1. rhombohedral Sc2Pd3Pt (R-3m), on the lattice of Sc2Co3Pt: HSE06 lowest optical phonon frequency at Γ (imaginary shown as negative) -115.3 cm⁻¹
2. InAl2Sb3 (I-4m2): PBEsol lowest optical phonon frequency at Γ (imaginary shown as negative) 44.70 cm⁻¹
3. rhombohedral AuNiS2 (R-3m): r2SCAN lowest optical phonon frequency at Γ (imaginary shown as negative) 85.53 cm⁻¹
4. tetragonal Cr2Mn3Al (P4/mmm), +1.5% biaxial strain in the (001) plane: MACE-MPA-0 (machine-learned potential) lowest optical phonon frequency at Γ (imaginary shown as negative) 118.0 cm⁻¹
5. YInOSe2 (P4/nmm): r2SCAN lowest optical phonon frequency at Γ (imaginary shown as negative) 26.26 cm⁻¹
6. cubic Zr3TiO (Pm-3m): HISS lowest optical phonon frequency at Γ (imaginary shown as negative) 142.4 cm⁻¹
7. cubic Hf3PbO8 (P-43m): PBEsol lowest optical phonon frequency at Γ (imaginary shown as negative) 10.30 cm⁻¹, mean clamped-ion dielectric constant 5.879, long-wavelength refractive index n∞ averaged over polarisation directions 2.425, optical birefringence (extraordinary minus ordinary) 0.000
8. orthorhombic BeZnSe2 (Pna2_1), at 6 GPa: r2SCAN lowest optical phonon frequency at Γ (imaginary shown as negative) 65.91 cm⁻¹, mean clamped-ion dielectric constant 6.025, long-wavelength refractive index n∞ averaged over polarisation directions 2.455
9. monoclinic Cs4AuCuAs2 (C2/m): r2SCAN lowest optical phonon frequency at Γ (imaginary shown as negative) 34.05 cm⁻¹
10. Sr2ZnGeN (P21/m): r2SCAN lowest optical phonon frequency at Γ (imaginary shown as negative) 57.41 cm⁻¹
11. trigonal V6O (P-31m): PBEsol lowest optical phonon frequency at Γ (imaginary shown as negative) -114.8 cm⁻¹
12. monoclinic Nb2H (C2/m): PET-OMAD-S (machine-learned potential) lowest optical phonon frequency at Γ (imaginary shown as negative) 124.7 cm⁻¹
13. RbAlGeBr6 (P312): PET-OMat-S (machine-learned potential) lowest optical phonon frequency at Γ (imaginary shown as negative) 18.76 cm⁻¹
14. RhPdO2 (R-3m), -3% uniaxial strain along [11-20], other dimensions held: PBEsol lowest optical phonon frequency at Γ (imaginary shown as negative) 144.7 cm⁻¹
15. rhombohedral Al5PBi2Sb2 (R3m): PET-OMat-S (machine-learned potential) lowest optical phonon frequency at Γ (imaginary shown as negative) 29.74 cm⁻¹
16. corundum-type indium sulfide, +0.5% biaxial strain in the (10-10) plane: r2SCAN lowest optical phonon frequency at Γ (imaginary shown as negative) 64.48 cm⁻¹
17. monoclinic Ba2LaZrO6 (C2/m): r2SCAN lowest optical phonon frequency at Γ (imaginary shown as negative) 61.61 cm⁻¹
18. tetragonal Ti2PtAg (P4/mmm): MACE-MPA-0 (machine-learned potential) lowest optical phonon frequency at Γ (imaginary shown as negative) 69.82 cm⁻¹
19. tetragonal ZrZn2Ge (P4/mmm): PBEsol lowest optical phonon frequency at Γ (imaginary shown as negative) 114.4 cm⁻¹, ρab (phonon-limited, 300 K) 9.825 micro-ohm cm, c-axis resistivity due to electron-phonon scattering at 300 K 11.30 micro-ohm cm, electron-phonon coupling constant λ 0.301, electronic MFP λe (T = 300 K) 12.70 nm
20. rhombohedral Sr2CuZn (R3m), +2.4% uniaxial strain along [11-20]: PBEsol lowest optical phonon frequency at Γ (imaginary shown as negative) 67.02 cm⁻¹
21. wurtzite zinc oxide, +0.5% uniaxial strain along [1-100]: PBEsol lowest optical phonon frequency at Γ (imaginary shown as negative) 88.45 cm⁻¹, isotropic average of the lattice thermal conductivity tensor at 300 K 46.19 W m-1 K-1, lattice thermal conductivity κ⊥ (normal to c) at 300 K 44.78 W m-1 K-1, lattice contribution to the c-axis thermal conductivity at 300 K 49.00 W m-1 K-1, lattice thermal conductivity (κxx + κyy + κzz)/3 at 300 K with one isotope per element 51.15 W m-1 K-1 [measured: unstrained ZnO (P63mc): thermal conductivity 0.6 W/(cm K), thermal conductivity 54 W/(m K) (single crystal, along c, 300 K); unstrained ZnO (wurtzite, P63mc): thermal conductivity 60 W/(m K) (in the basal plane)]
22. L21 VCo2Al: SevenNet-0 (machine-learned potential) lowest optical phonon frequency at Γ (imaginary shown as negative) 18.90 cm⁻¹
23. tetragonal Ti5Ru (P4/mmm): PET-OMat-S (machine-learned potential) lowest optical phonon frequency at Γ (imaginary shown as negative) 104.4 cm⁻¹
24. tetragonal CuAuSn (I4/mmm): HSE06 lowest optical phonon frequency at Γ (imaginary shown as negative) 49.42 cm⁻¹